Simulation summary

formula & symmetry & functional & remark & result \\
\hline
Lu2NBr3 & C2/m & r2SCAN+rVV10 & - & conventional cell volume 584.9 Å³; number of formula units Z 4 \\
SrSn2Se5 & P21/m & r²SCAN & - & volume of the conventional unit cell (48 atoms) 1377 Å³ \\
AuNiTe$_2$ & R$\bar{3}$m, #166 & SevenNet-l3i5 (machine-learned potential) & - & unit cell volume (hexagonal axes) 263.8 Å³; number of formula units Z 3 \\
trinickel phosphide & I$\bar{4}$, #82 & HSEsol & - & unit cell volume (32 atoms) 335.0 Å³ \\
CrFeCo$_4$Al$_2$ & R$\bar{3}$m, #166 & MACE-MPA-0 (machine-learned potential) & - & unit-cell volume (hexagonal axes, 24 atoms) 279.4 Å³ \\
ordered HgI$_{0.5}$Br$_{0.5}$ & I4mm, #107 & r2SCAN+rVV10 & - & volume of the conventional unit cell (8 atoms) 261.0 Å³ \\
SbNbO$_4$ & Pnna, #52 & r²SCAN & - & unit cell volume 331.6 Å³; number of formula units Z 4 \\
CuCsClI & P4/mmm, #123 & PET-OMAD-S (machine-learned potential) & - & volume of the conventional unit cell 150.9 Å³; number of atoms in the cell 4 \\
Ra$_3$ScPo$_2$S$_3$ & Fmm2, #42 & r2SCAN+rVV10 & - & volume of the unit cell (72 atoms) 2588 Å³ \\
Ni3Si & Pm-3m & GGA-PBEsol & - & unit cell volume 41.45 Å³; number of atoms in the cell 4; volume per atom 10.36 Å³ \\
RhPt$_2$Al$_4$ & R$\bar{3}$m, #166 & AM05 & - & cell volume (hexagonal axes, Z = 3) 314.1 Å³ \\
BaIr2Ni & R3m & r2SCAN+SOC & - & cell volume V (hexagonal axes) 270.8 Å³; number of atoms in the cell 12; volume per atom 22.57 Å³ \\
BaCaRuGaO$_6$ & F$\bar{4}$3m, #216 & GGA-PBEsol & not the ground state & unit cell volume 477.6 Å³; number of atoms in the cell 40; volume per atom 11.94 Å³ \\
Sc$_6$Ta$_3$C$_8$Br & P$\bar{3}$m1, #164 & r²SCAN & - & unit cell volume (18 atoms) 232.9 Å³; volume per atom 12.94 Å³ \\
RbNaO$_8$I$_2$ & R3m, #160 & MACE-MPA-0+D3(BJ) (machine-learned potential) & doubtful: it relaxed to a cell whose proportions differ from the given one's by over 8% & conventional cell volume (hexagonal axes) 1102 Å³; number of formula units Z 3 \\
Au$_2$P$_3$ & C2/m, #12 & PET-OMat-S (machine-learned potential) & - & unit cell volume 387.2 Å³; number of formula units Z 4 \\
rubidium polyphosphate & Pbcm, #57 & r²SCAN & - & unit-cell volume 312.4 Å³; number of atoms in the cell 20 \\
rutile magnesium difluoride & - & PBEsol+D3 & - & unit-cell volume (Z = 2) 66.44 Å³ \\
CrGa4Ge & C2/m & r²SCAN & - & conventional cell volume 2681 Å³; number of atoms in the cell 144 \\
Cd$_2$WGeO$_6$ & R3, #146 & GGA-PBEsol & - & volume of the unit cell (hexagonal axes, 30 atoms) 401.0 Å³ \\
FeCo3 & P4/mmm & MEAM (force field) & - & conventional cell volume 45.23 Å³; number of formula units Z 1 \\
Ti$_2$Nb$_5$Pd & I4/mmm, #139 & GGA-PBEsol & - & volume of the conventional unit cell 266.3 Å³; number of formula units Z 2 \\
Ge$_3$Te$_4$ & R$\bar{3}$m, #166 & optB86b-vdW & - & unit cell volume (hexagonal axes, Z = 3) 575.4 Å³; volume per atom 27.40 Å³ \\
La$_2$Ni$_4$AlSi$_3$ & P$\bar{4}$m2, #115 & r²SCAN & - & unit cell volume 163.8 Å³; number of formula units Z 1 \\
CaY$_2$O$_4$ & Fd$\bar{3}$m, #227 & AM05 & - & cell volume 880.0 Å³; number of atoms in the cell 56 \\
boron nitride & P$\bar{6}$m2, #187 & GGA-PBEsol & - & unit cell volume (Z = 1) 11.56 Å³; volume per atom 5.780 Å³ \\
CsAuO$_2$ & Cmcm, #63 & r2SCAN+rVV10 & - & volume of the conventional unit cell 378.6 Å³; number of formula units Z 4 \\
Ba$_2$TiSnO$_6$ & P4/mmm, #123 & MACE-MPA-0 (machine-learned potential) & - & unit cell volume (Z = 1) 138.4 Å³; volume per atom 13.84 Å³ \\
K$_4$AmNb$_5$O$_{15}$ & C2/m, #12 & r²SCAN & - & volume of the conventional unit cell 642.0 Å³; number of atoms in the cell 50 \\
HgPb$_5$Bi$_2$ & Pmm2, #25 & r2SCAN+rVV10 & - & unit-cell volume (Z = 1) 244.1 Å³ \\
8H-ZnS & P63mc & r2SCAN+rVV10 & - & conventional cell volume 309.6 Å³; number of atoms in the cell 16 \\
Na$_2$YAgI$_6$ & R3, #146 & DFT-LDA & - & volume of the conventional unit cell (hexagonal axes, Z = 3) 1060 Å³ \\